| compound | symmetry | theory | calculated minimum direct G0W0 band gap without excitonic effects [eV] |
|---|---|---|---|
| orthorhombic BeN2Si | Pna2_1 | G0W0 from r2SCAN | 7.58 |